{"compound": "DyMoB4(100) surface", "space_group": "Pbam", "system": "terminated by B (out of DyMoB) over B, DyMoB (out of DyMoB2) and B, from the bulk band edges", "method": "DFT-HSE06", "remark": "4f levels left out", "conduction band minimum below the vacuum level [eV]": 4.15}
{"compound": "Bi3AuO6(10-1) surface", "space_group": "P2/m", "system": "terminated by half a layer of Bi over 2 O, from the bulk band edges", "method": "DFT-r2SCAN", "conduction band minimum below the vacuum level [eV]": 3.86}